{"compound": "BiSbSe4", "space_group": "P-1", "method": "r2SCAN+rVV10", "cell volume V [Å³]": 663.4, "number of formula units Z": 4}
{"compound": "KMgBi intermetallic", "space_group": "P4/nmm", "method": "PW91", "unit-cell volume [Å³]": 207.1, "number of atoms in the cell": 6}
{"compound": "InBP2", "space_group": "C2/m", "method": "GGA-PBE", "cell volume V (Z = 4) [Å³]": 275.0}
{"compound": "AuCuSn2 intermetallic", "space_group": "R3", "method": "r²SCAN", "cell volume V (hexagonal axes, Z = 9) [Å³]": 751.2, "volume per atom [Å³]": 20.87}
{"compound": "SrPtAl", "space_group": "P-62m", "method": "HSE", "cell volume V [Å³]": 196.8, "number of atoms in the cell": 9, "volume per atom [Å³]": 21.87}
{"compound": "SrCaTi2O6 (strontium calcium titanium oxide)", "space_group": "I-42m", "method": "r2SCAN+D3(BJ)", "volume of the conventional unit cell [Å³]": 228.7, "number of formula units Z": 2}
{"compound": "SrYAl4 intermetallic", "space_group": "I-4m2", "method": "optB88-vdW", "cell volume (12 atoms) [Å³]": 298.4}
{"compound": "beta-HgS", "space_group": "F-43m", "method": "rev-vdW-DF2", "unit-cell volume [Å³]": 210.4, "number of atoms in the cell": 8}
{"compound": "Ru2NiGeSi2", "space_group": "P4/mmm", "method": "HSE", "cell volume V (6 atoms) [Å³]": 73.25}
{"compound": "ReRuOs", "space_group": "Ama2", "method": "r²SCAN", "cell volume V (12 atoms) [Å³]": 168.5}
{"compound": "C9H5F3MoO3", "space_group": "P1", "method": "PET-OMat-S+D3(BJ) (machine-learned potential)", "conventional cell volume (21 atoms) [Å³]": 254.8}
{"compound": "TiNiIn intermetallic", "space_group": "P63/mmc", "method": "PET-OMat-S (machine-learned potential)", "unit cell volume (6 atoms) [Å³]": 95.22, "volume per atom [Å³]": 15.87}
{"compound": "Sc3Fe2Co7 intermetallic", "space_group": "R-3m", "method": "r²SCAN", "conventional cell volume (hexagonal axes) [Å³]": 486.4, "number of formula units Z": 3}
{"compound": "TiBe12 intermetallic", "space_group": "I4/mmm", "method": "BLYP", "cell volume V [Å³]": 224.1, "number of formula units Z": 2, "volume per atom [Å³]": 8.620}
{"compound": "Ti3NbSi2 (titanium niobium silicide)", "space_group": "Fmm2", "method": "r²SCAN", "cell volume (24 atoms) [Å³]": 375.0}
{"compound": "Zn4GaAlAs2Se4", "space_group": "Pm", "method": "r²SCAN", "volume of the unit cell [Å³]": 273.2, "number of formula units Z": 1}
{"compound": "NiSi2", "space_group": "Fm-3m", "method": "GFN1-xTB (tight binding)", "volume of the conventional unit cell [Å³]": 179.6, "number of formula units Z": 4}
{"compound": "TlZnGaO4 (thallium zinc gallium oxide)", "space_group": "R3m", "method": "r²SCAN", "unit cell volume (hexagonal axes) [Å³]": 256.6, "number of formula units Z": 3}
{"compound": "Ca3CdO4 (calcium cadmium oxide)", "space_group": "Pm-3m", "method": "r²SCAN", "volume of the unit cell (Z = 1) [Å³]": 108.5, "volume per atom [Å³]": 13.56}
{"compound": "Gd12Al12O35 (gadolinium aluminum oxide)", "space_group": "P1", "method": "r²SCAN", "volume of the conventional unit cell [Å³]": 620.7, "number of formula units Z": 1, "volume per atom [Å³]": 10.52}
{"compound": "MgP4 (magnesium phosphide)", "space_group": "P21/c", "method": "r2SCAN+rVV10", "volume of the unit cell [Å³]": 195.3, "number of atoms in the cell": 10, "volume per atom [Å³]": 19.53}
{"compound": "WC-type RuB", "method": "GGA-PBEsol", "conventional cell volume (2 atoms) [Å³]": 19.84}
{"compound": "Ca3LaInSnGe4", "space_group": "Pm", "method": "BEEF-vdW", "unit cell volume [Å³]": 258.3, "number of formula units Z": 1}
{"compound": "InGaN2 (indium gallium nitride)", "space_group": "R3m", "method": "HSE", "unit cell volume (hexagonal axes) [Å³]": 321.4, "number of formula units Z": 6}